Calculated properties

At the r2SCAN meta-GGA level, the aluminum tungsten sulfide AlW4S8 [F-43m, #216] shows a plasma energy ħω_p of 1.03 eV, a Fermi velocity vF (rms) of 1.06 ×10⁵ m/s, a ρ·λ of 51.2 ×10⁻¹⁶ Ω m² and a transport spin polarisation of -100 %. According to r2SCAN meta-GGA, Ta2Rh3Ir3 [Pmmm] has a plasma energy ħω_p of 5.28 eV, a Fermi velocity vF (rms) of 6.68 ×10⁵ m/s, a ρ·λ of 12.5 ×10⁻¹⁶ Ω m², an ωp,min of 4.82 eV, a maximum plasma frequency of 5.56 eV and an electrical resistivity times electron mean free path (ρ·λ) for transport along the best axis of 11.4 ×10⁻¹⁶ Ω m². At the r²SCAN+rVV10 level, Sn5PSe4 [I4/mmm, #139] shows a plasma energy ħω_p of 3.43 eV, a Fermi velocity vF (rms) of 6.40 ×10⁵ m/s, a ρ·λ of 27.8 ×10⁻¹⁶ Ω m², an ωp,min of 2.30 eV, a maximum plasma frequency of 3.88 eV and an electrical resistivity times electron mean free path (ρ·λ) for transport along the best axis of 21.9 ×10⁻¹⁶ Ω m². At the r2SCAN meta-GGA level, Sr4Mg3Ag2 intermetallic [C2/m, #12] shows a plasma energy ħω_p of 3.30 eV, a Fermi velocity vF (rms) of 4.44 ×10⁵ m/s, a ρ·λ of 22.2 ×10⁻¹⁶ Ω m², an ωp,min of 2.86 eV, a maximum plasma frequency of 3.81 eV and an electrical resistivity times electron mean free path (ρ·λ) for transport along the best axis of 17.8 ×10⁻¹⁶ Ω m².